interface of Na<sub>0.5</sub>Ag<sub>0.5</sub>NbO<sub>3</sub> with LaAlO<sub>3</sub>, pseudomorphic on Na<sub>0.5</sub>Ag<sub>0.5</sub>NbO<sub>3</sub>(001) | a dielectric-dependent hybrid + SOC (remark: this method failed a lab check: barrier for electrons) | CBM of LaAlO<sub>3</sub> relative to Na<sub>0.5</sub>Ag<sub>0.5</sub>NbO<sub>3</sub>: 2.210 eV
interface of Al<sub>0.9375</sub>Ga<sub>0.0625</sub>As<sub>0.5625</sub>P<sub>0.4375</sub> with GaAs, pseudomorphic on GaAs(001) | HSE06 + SOC | CBM of GaAs relative to Al<sub>0.9375</sub>Ga<sub>0.0625</sub>As<sub>0.5625</sub>P<sub>0.4375</sub>: 0.0848 eV | VBM of Al<sub>0.9375</sub>Ga<sub>0.0625</sub>As<sub>0.5625</sub>P<sub>0.4375</sub> relative to GaAs: -0.695 eV | calculated E<sub>g</sub>(Al<sub>0.9375</sub>Ga<sub>0.0625</sub>As<sub>0.5625</sub>P<sub>0.4375</sub>): 1.91 eV | calculated E<sub>g</sub>(GaAs): 1.30 eV
interface of β-Al<sub>0.5</sub>In<sub>0.25</sub>Ga<sub>1.25</sub>O<sub>3</sub> with β-(Al<sub>0.25</sub>Ga<sub>0.75</sub>)<sub>2</sub>O<sub>3</sub>, pseudomorphic on β-In<sub>0.25</sub>Ga<sub>1.75</sub>O<sub>3</sub>(010) | a dielectric-dependent hybrid + SOC | CBM of β-(Al0.25Ga0.75)2O3 relative to β-Al0.5In0.25Ga1.25O3: 0.185 eV | calculated E<sub>g</sub>(β-Al<sub>0.5</sub>In<sub>0.25</sub>Ga<sub>1.25</sub>O<sub>3</sub>): 5.07 eV | calculated E<sub>g</sub>(β-(Al0.25Ga0.75)2O3): 5.24 eV
interface of InGaP (In content 31.25%) with In<sub>0.0625</sub>Al<sub>0.9375</sub>As<sub>0.5</sub>P<sub>0.5</sub>, pseudomorphic on In<sub>0.0625</sub>Al<sub>0.9375</sub>As<sub>0.5</sub>P<sub>0.5</sub>(001) | HSE06 + SOC | CBM of In<sub>0.0625</sub>Al<sub>0.9375</sub>As<sub>0.5</sub>P<sub>0.5</sub> relative to In<sub>0.3125</sub>Ga<sub>0.6875</sub>P: -0.329 eV | VBM of In<sub>0.3125</sub>Ga<sub>0.6875</sub>P relative to In<sub>0.0625</sub>Al<sub>0.9375</sub>As<sub>0.5</sub>P<sub>0.5</sub>: 0.269 eV | calculated E<sub>g</sub>(In<sub>0.3125</sub>Ga<sub>0.6875</sub>P): 2.11 eV | calculated E<sub>g</sub>(In<sub>0.0625</sub>Al<sub>0.9375</sub>As<sub>0.5</sub>P<sub>0.5</sub>): 2.05 eV
interface of SiGe (Ge content 62.5%) with SiSn (Sn content 3.125%), pseudomorphic on Si<sub>0.5</sub>Ge<sub>0.5</sub>(001) | HSE06 + SOC | CBM of Si<sub>0.96875</sub>Sn<sub>0.03125</sub> relative to Si<sub>0.375</sub>Ge<sub>0.625</sub>: -0.472 eV | VBM of Si<sub>0.375</sub>Ge<sub>0.625</sub> relative to Si<sub>0.96875</sub>Sn<sub>0.03125</sub>: 0.360 eV | calculated E<sub>g</sub>(Si<sub>0.375</sub>Ge<sub>0.625</sub>): 0.936 eV | calculated E<sub>g</sub>(Si<sub>0.96875</sub>Sn<sub>0.03125</sub>): 0.824 eV
interface of β-Al<sub>0.25</sub>In<sub>0.5</sub>Ga<sub>1.25</sub>O<sub>3</sub> with β-(In<sub>0.25</sub>Ga<sub>0.75</sub>)<sub>2</sub>O<sub>3</sub>, pseudomorphic on β-Al<sub>0.25</sub>In<sub>0.5</sub>Ga<sub>1.25</sub>O<sub>3</sub>(001) | a dielectric-dependent hybrid + SOC | CBM of β-(In0.25Ga0.75)2O3 relative to β-Al0.25In0.5Ga1.25O3: -0.140 eV | calculated E<sub>g</sub>(β-Al<sub>0.25</sub>In<sub>0.5</sub>Ga<sub>1.25</sub>O<sub>3</sub>): 4.526 eV | calculated E<sub>g</sub>(β-(In0.25Ga0.75)2O3): 4.459 eV
interface of InAsSb (Sb content 12.5%) with In<sub>0.3125</sub>Al<sub>0.6875</sub>As<sub>0.5</sub>Sb<sub>0.5</sub>, pseudomorphic on InAs(001) | HSE06 + SOC | CBM of In<sub>0.3125</sub>Al<sub>0.6875</sub>As<sub>0.5</sub>Sb<sub>0.5</sub> relative to InAs<sub>0.875</sub>Sb<sub>0.125</sub>: 1.10 eV | VBM of InAs<sub>0.875</sub>Sb<sub>0.125</sub> relative to In<sub>0.3125</sub>Al<sub>0.6875</sub>As<sub>0.5</sub>Sb<sub>0.5</sub>: 0.0796 eV | calculated E<sub>g</sub>(InAs<sub>0.875</sub>Sb<sub>0.125</sub>): 0.136 eV | calculated E<sub>g</sub>(In<sub>0.3125</sub>Al<sub>0.6875</sub>As<sub>0.5</sub>Sb<sub>0.5</sub>): 1.32 eV
interface of β-Ga<sub>2</sub>O<sub>3</sub> with β-(Al<sub>0.375</sub>Ga<sub>0.625</sub>)<sub>2</sub>O<sub>3</sub>, pseudomorphic on β-Ga<sub>2</sub>O<sub>3</sub>(010) | a dielectric-dependent hybrid + SOC | CBM of β-(Al0.375Ga0.625)2O3 relative to β-Ga2O3: 0.748 eV | calculated E<sub>g</sub>(β-Ga<sub>2</sub>O<sub>3</sub>): 5.041 eV | calculated E<sub>g</sub>(β-(Al0.375Ga0.625)2O3): 5.781 eV
β-AlGaO3/β-Al0.75In0.25GaO3 on β-Ga2O3(001) | a dielectric-dependent hybrid + SOC | CBM of β-Al<sub>0.75</sub>In<sub>0.25</sub>GaO<sub>3</sub> relative to β-AlGaO<sub>3</sub>: -0.484 eV | calculated E<sub>g</sub>(β-AlGaO<sub>3</sub>): 6.044 eV | calculated E<sub>g</sub>(β-Al<sub>0.75</sub>In<sub>0.25</sub>GaO<sub>3</sub>): 5.496 eV
interface of InAlAs (In content 50%) with InGaAs (In content 50%), pseudomorphic on In<sub>0.5</sub>Al<sub>0.5</sub>As(001) | HSE06 + SOC | CBM of In<sub>0.5</sub>Ga<sub>0.5</sub>As relative to In<sub>0.5</sub>Al<sub>0.5</sub>As: -0.499 eV | VBM of In<sub>0.5</sub>Al<sub>0.5</sub>As relative to In<sub>0.5</sub>Ga<sub>0.5</sub>As: -0.277 eV | calculated E<sub>g</sub>(In<sub>0.5</sub>Al<sub>0.5</sub>As): 1.44 eV | calculated E<sub>g</sub>(In<sub>0.5</sub>Ga<sub>0.5</sub>As): 0.668 eV
interface of β-Al<sub>0.75</sub>In<sub>0.25</sub>GaO<sub>3</sub> with β-(Al<sub>0.75</sub>Ga<sub>0.25</sub>)<sub>2</sub>O<sub>3</sub>, pseudomorphic on β-Al<sub>1.25</sub>In<sub>0.25</sub>Ga<sub>0.5</sub>O<sub>3</sub>(010) | a dielectric-dependent hybrid + SOC | CBM of β-(Al0.75Ga0.25)2O3 relative to β-Al0.75In0.25GaO3: 1.02 eV | calculated E<sub>g</sub>(β-Al<sub>0.75</sub>In<sub>0.25</sub>GaO<sub>3</sub>): 5.62 eV | calculated E<sub>g</sub>(β-(Al0.75Ga0.25)2O3): 6.80 eV
interface of InAlP (In content 62.5%) with InP, pseudomorphic on InP(110) | HSE06 + SOC | CBM of InP relative to In<sub>0.625</sub>Al<sub>0.375</sub>P: -0.319 eV | VBM of In<sub>0.625</sub>Al<sub>0.375</sub>P relative to InP: -0.069 eV | calculated E<sub>g</sub>(In<sub>0.625</sub>Al<sub>0.375</sub>P): 1.772 eV | calculated E<sub>g</sub>(InP): 1.384 eV
interface of GaAs with AlGaAs (Al content 31.25%), pseudomorphic on GaAs(001) | HSE06 + SOC | CBM of Al<sub>0.3125</sub>Ga<sub>0.6875</sub>As relative to GaAs: 0.233 eV | VBM of GaAs relative to Al<sub>0.3125</sub>Ga<sub>0.6875</sub>As: 0.180 eV | calculated E<sub>g</sub>(GaAs): 1.304 eV | calculated E<sub>g</sub>(Al<sub>0.3125</sub>Ga<sub>0.6875</sub>As): 1.718 eV
interface of HgMgS (Hg content 62.5%) with CdMgS (Cd content 50%), pseudomorphic on ZnSe<sub>0.8125</sub>Te<sub>0.1875</sub>(001) | HSE06 + SOC | CBM of Cd<sub>0.5</sub>Mg<sub>0.5</sub>S relative to Hg<sub>0.625</sub>Mg<sub>0.375</sub>S: 0.957 eV | VBM of Hg<sub>0.625</sub>Mg<sub>0.375</sub>S relative to Cd<sub>0.5</sub>Mg<sub>0.5</sub>S: 0.624 eV | calculated E<sub>g</sub>(Hg<sub>0.625</sub>Mg<sub>0.375</sub>S): 1.557 eV | calculated E<sub>g</sub>(Cd<sub>0.5</sub>Mg<sub>0.5</sub>S): 3.138 eV
interface of In<sub>0.25</sub>Al<sub>0.25</sub>Ga<sub>0.5</sub>As with InP, pseudomorphic on InP(001) | HSE06 + SOC | CBM of InP relative to In<sub>0.25</sub>Al<sub>0.25</sub>Ga<sub>0.5</sub>As: -0.049 eV | VBM of In<sub>0.25</sub>Al<sub>0.25</sub>Ga<sub>0.5</sub>As relative to InP: 0.389 eV | calculated E<sub>g</sub>(In<sub>0.25</sub>Al<sub>0.25</sub>Ga<sub>0.5</sub>As): 1.044 eV | calculated E<sub>g</sub>(InP): 1.384 eV
In0.125Al0.875As0.4375Sb0.5625/AlAs0.4375Sb0.5625 on InP(001) | HSE06 + SOC | CBM of AlAs<sub>0.4375</sub>Sb<sub>0.5625</sub> relative to In<sub>0.125</sub>Al<sub>0.875</sub>As<sub>0.4375</sub>Sb<sub>0.5625</sub>: -0.023 eV | VBM of In<sub>0.125</sub>Al<sub>0.875</sub>As<sub>0.4375</sub>Sb<sub>0.5625</sub> relative to AlAs<sub>0.4375</sub>Sb<sub>0.5625</sub>: 0.100 eV | calculated E<sub>g</sub>(In<sub>0.125</sub>Al<sub>0.875</sub>As<sub>0.4375</sub>Sb<sub>0.5625</sub>): 1.403 eV | calculated E<sub>g</sub>(AlAs<sub>0.4375</sub>Sb<sub>0.5625</sub>): 1.480 eV
interface of MgS with Zn<sub>0.8125</sub>Cd<sub>0.1875</sub>S<sub>0.5625</sub>Te<sub>0.4375</sub>, pseudomorphic on GaAs(001) | HSE06 + SOC | CBM of Zn<sub>0.8125</sub>Cd<sub>0.1875</sub>S<sub>0.5625</sub>Te<sub>0.4375</sub> relative to MgS: -0.450 eV | VBM of MgS relative to Zn<sub>0.8125</sub>Cd<sub>0.1875</sub>S<sub>0.5625</sub>Te<sub>0.4375</sub>: -2.264 eV | calculated E<sub>g</sub>(MgS): 4.534 eV | calculated E<sub>g</sub>(Zn<sub>0.8125</sub>Cd<sub>0.1875</sub>S<sub>0.5625</sub>Te<sub>0.4375</sub>): 1.820 eV
interface of InAlAs (In content 37.5%) with In<sub>0.875</sub>Al<sub>0.125</sub>As<sub>0.625</sub>P<sub>0.375</sub>, pseudomorphic on InP(110) | HSE06 + SOC | CBM of In<sub>0.875</sub>Al<sub>0.125</sub>As<sub>0.625</sub>P<sub>0.375</sub> relative to In<sub>0.375</sub>Al<sub>0.625</sub>As: -0.431 eV | VBM of In<sub>0.375</sub>Al<sub>0.625</sub>As relative to In<sub>0.875</sub>Al<sub>0.125</sub>As<sub>0.625</sub>P<sub>0.375</sub>: -0.146 eV | calculated E<sub>g</sub>(In<sub>0.375</sub>Al<sub>0.625</sub>As): 1.559 eV | calculated E<sub>g</sub>(In<sub>0.875</sub>Al<sub>0.125</sub>As<sub>0.625</sub>P<sub>0.375</sub>): 0.981 eV
In0.8125Al0.1875As0.625Sb0.375/In0.375Ga0.625As0.5Sb0.5 on GaSb(001) | HSE06 + SOC | CBM of In<sub>0.375</sub>Ga<sub>0.625</sub>As<sub>0.5</sub>Sb<sub>0.5</sub> relative to In<sub>0.8125</sub>Al<sub>0.1875</sub>As<sub>0.625</sub>Sb<sub>0.375</sub>: -0.012 eV | VBM of In<sub>0.8125</sub>Al<sub>0.1875</sub>As<sub>0.625</sub>Sb<sub>0.375</sub> relative to In<sub>0.375</sub>Ga<sub>0.625</sub>As<sub>0.5</sub>Sb<sub>0.5</sub>: -0.133 eV | calculated E<sub>g</sub>(In<sub>0.8125</sub>Al<sub>0.1875</sub>As<sub>0.625</sub>Sb<sub>0.375</sub>): 0.398 eV | calculated E<sub>g</sub>(In<sub>0.375</sub>Ga<sub>0.625</sub>As<sub>0.5</sub>Sb<sub>0.5</sub>): 0.253 eV
interface of AlGaAs (Al content 43.75%) with Al<sub>0.5625</sub>Ga<sub>0.4375</sub>As<sub>0.6875</sub>P<sub>0.3125</sub>, pseudomorphic on GaAs(001) | HSE06 + SOC | CBM of Al<sub>0.5625</sub>Ga<sub>0.4375</sub>As<sub>0.6875</sub>P<sub>0.3125</sub> relative to Al<sub>0.4375</sub>Ga<sub>0.5625</sub>As: -0.202 eV | VBM of Al<sub>0.4375</sub>Ga<sub>0.5625</sub>As relative to Al<sub>0.5625</sub>Ga<sub>0.4375</sub>As<sub>0.6875</sub>P<sub>0.3125</sub>: 0.177 eV | calculated E<sub>g</sub>(Al<sub>0.4375</sub>Ga<sub>0.5625</sub>As): 1.916 eV | calculated E<sub>g</sub>(Al<sub>0.5625</sub>Ga<sub>0.4375</sub>As<sub>0.6875</sub>P<sub>0.3125</sub>): 1.890 eV
La0.5Bi0.5ScO3/KTaO3 on La0.5Bi0.5ScO3(001) | a dielectric-dependent hybrid + SOC (remark: this method failed a lab check: barrier for electrons) | CBM of KTaO<sub>3</sub> relative to La<sub>0.5</sub>Bi<sub>0.5</sub>ScO<sub>3</sub>: -0.986 eV
interface of Al<sub>0.625</sub>Ga<sub>0.375</sub>As<sub>0.25</sub>Sb<sub>0.75</sub> with In<sub>0.3125</sub>Ga<sub>0.6875</sub>As<sub>0.5</sub>Sb<sub>0.5</sub>, pseudomorphic on GaSb(001) | HSE06 + SOC | CBM of In<sub>0.3125</sub>Ga<sub>0.6875</sub>As<sub>0.5</sub>Sb<sub>0.5</sub> relative to Al<sub>0.625</sub>Ga<sub>0.375</sub>As<sub>0.25</sub>Sb<sub>0.75</sub>: -0.856 eV | VBM of Al<sub>0.625</sub>Ga<sub>0.375</sub>As<sub>0.25</sub>Sb<sub>0.75</sub> relative to In<sub>0.3125</sub>Ga<sub>0.6875</sub>As<sub>0.5</sub>Sb<sub>0.5</sub>: -0.152 eV | calculated E<sub>g</sub>(Al<sub>0.625</sub>Ga<sub>0.375</sub>As<sub>0.25</sub>Sb<sub>0.75</sub>): 1.263 eV | calculated E<sub>g</sub>(In<sub>0.3125</sub>Ga<sub>0.6875</sub>As<sub>0.5</sub>Sb<sub>0.5</sub>): 0.254 eV
interface of β-(Al0.125Ga0.875)2O3 with β-(Al0.625Ga0.375)2O3, pseudomorphic on β-(Al0.625Ga0.375)2O3(001) | a dielectric-dependent hybrid + SOC | CBM of β-(Al0.625Ga0.375)2O3 relative to β-(Al0.125Ga0.875)2O3: 1.034 eV | calculated E<sub>g</sub>(β-(Al0.125Ga0.875)2O3): 5.494 eV | calculated E<sub>g</sub>(β-(Al0.625Ga0.375)2O3): 6.701 eV
Zn0.25Mg0.75Se0.375Te0.625/MgS0.375Se0.3125Te0.3125 on ZnTe(001) | HSE06 + SOC | CBM of MgS<sub>0.375</sub>Se<sub>0.3125</sub>Te<sub>0.3125</sub> relative to Zn<sub>0.25</sub>Mg<sub>0.75</sub>Se<sub>0.375</sub>Te<sub>0.625</sub>: -0.056 eV | VBM of Zn<sub>0.25</sub>Mg<sub>0.75</sub>Se<sub>0.375</sub>Te<sub>0.625</sub> relative to MgS<sub>0.375</sub>Se<sub>0.3125</sub>Te<sub>0.3125</sub>: 0.452 eV | calculated E<sub>g</sub>(Zn<sub>0.25</sub>Mg<sub>0.75</sub>Se<sub>0.375</sub>Te<sub>0.625</sub>): 2.561 eV | calculated E<sub>g</sub>(MgS<sub>0.375</sub>Se<sub>0.3125</sub>Te<sub>0.3125</sub>): 2.957 eV
In0.875Ga0.125As/In0.4375Ga0.5625As0.3125Sb0.6875 on InAs0.8125Sb0.1875(110) | HSE06 + SOC (remark: a layer has next to no gap) | CBM of In<sub>0.4375</sub>Ga<sub>0.5625</sub>As<sub>0.3125</sub>Sb<sub>0.6875</sub> relative to In<sub>0.875</sub>Ga<sub>0.125</sub>As: 0.566 eV | VBM of In<sub>0.875</sub>Ga<sub>0.125</sub>As relative to In<sub>0.4375</sub>Ga<sub>0.5625</sub>As<sub>0.3125</sub>Sb<sub>0.6875</sub>: -0.398 eV | calculated E<sub>g</sub>(In<sub>0.875</sub>Ga<sub>0.125</sub>As): 0.0370 eV | calculated E<sub>g</sub>(In<sub>0.4375</sub>Ga<sub>0.5625</sub>As<sub>0.3125</sub>Sb<sub>0.6875</sub>): 0.204 eV
interface of InAs with InAlAs (In content 50%), pseudomorphic on InP(001) | HSE06 + SOC | CBM of In<sub>0.5</sub>Al<sub>0.5</sub>As relative to InAs: 0.694 eV | VBM of InAs relative to In<sub>0.5</sub>Al<sub>0.5</sub>As: 0.417 eV | calculated E<sub>g</sub>(InAs): 0.319 eV | calculated E<sub>g</sub>(In<sub>0.5</sub>Al<sub>0.5</sub>As): 1.429 eV
interface of AlGaAs (Al content 75%) with In<sub>0.5</sub>Ga<sub>0.5</sub>As<sub>0.0625</sub>P<sub>0.9375</sub>, pseudomorphic on GaAs(110) | HSE06 + SOC | CBM of In<sub>0.5</sub>Ga<sub>0.5</sub>As<sub>0.0625</sub>P<sub>0.9375</sub> relative to Al<sub>0.75</sub>Ga<sub>0.25</sub>As: -0.099 eV | VBM of Al<sub>0.75</sub>Ga<sub>0.25</sub>As relative to In<sub>0.5</sub>Ga<sub>0.5</sub>As<sub>0.0625</sub>P<sub>0.9375</sub>: 0.007 eV | calculated E<sub>g</sub>(Al<sub>0.75</sub>Ga<sub>0.25</sub>As): 1.954 eV | calculated E<sub>g</sub>(In<sub>0.5</sub>Ga<sub>0.5</sub>As<sub>0.0625</sub>P<sub>0.9375</sub>): 1.862 eV
interface of ZnO with MgZnO (Mg content 31.25%), pseudomorphic on GaN(10−10) | HSE06 + SOC | CBM of Mg<sub>0.3125</sub>Zn<sub>0.6875</sub>O relative to ZnO: 0.390 eV | calculated E<sub>g</sub>(ZnO): 2.475 eV | calculated E<sub>g</sub>(Mg<sub>0.3125</sub>Zn<sub>0.6875</sub>O): 3.129 eV
GaAs0.125Sb0.875/GaAs0.375Sb0.625 on InP(001) | HSE06 + SOC | CBM of GaAs<sub>0.375</sub>Sb<sub>0.625</sub> relative to GaAs<sub>0.125</sub>Sb<sub>0.875</sub>: -0.243 eV | VBM of GaAs<sub>0.125</sub>Sb<sub>0.875</sub> relative to GaAs<sub>0.375</sub>Sb<sub>0.625</sub>: 0.231 eV | calculated E<sub>g</sub>(GaAs<sub>0.125</sub>Sb<sub>0.875</sub>): 0.659 eV | calculated E<sub>g</sub>(GaAs<sub>0.375</sub>Sb<sub>0.625</sub>): 0.648 eV
interface of InGaP (In content 50%) with In<sub>0.0625</sub>Al<sub>0.3125</sub>Ga<sub>0.625</sub>As, pseudomorphic on GaAs(001) | HSE06 + SOC | CBM of In<sub>0.0625</sub>Al<sub>0.3125</sub>Ga<sub>0.625</sub>As relative to In<sub>0.5</sub>Ga<sub>0.5</sub>P: 0.0269 eV | VBM of In<sub>0.5</sub>Ga<sub>0.5</sub>P relative to In<sub>0.0625</sub>Al<sub>0.3125</sub>Ga<sub>0.625</sub>As: -0.322 eV | calculated E<sub>g</sub>(In<sub>0.5</sub>Ga<sub>0.5</sub>P): 1.94 eV | calculated E<sub>g</sub>(In<sub>0.0625</sub>Al<sub>0.3125</sub>Ga<sub>0.625</sub>As): 1.65 eV
interface of AlGaN (Al content 18.75%) with InGaN (In content 6.25%), pseudomorphic on GaN(0001) | HSE06 + SOC | CBM of In<sub>0.0625</sub>Ga<sub>0.9375</sub>N relative to Al<sub>0.1875</sub>Ga<sub>0.8125</sub>N: -0.386 eV | calculated E<sub>g</sub>(Al<sub>0.1875</sub>Ga<sub>0.8125</sub>N): 3.572 eV | calculated E<sub>g</sub>(In<sub>0.0625</sub>Ga<sub>0.9375</sub>N): 2.962 eV
interface of PbHfO<sub>3</sub> with SrSnO<sub>3</sub>, pseudomorphic on LaScO<sub>3</sub>(001) | a dielectric-dependent hybrid + SOC (remark: this method failed a lab check: barrier for electrons) | CBM of SrSnO<sub>3</sub> relative to PbHfO<sub>3</sub>: -0.648 eV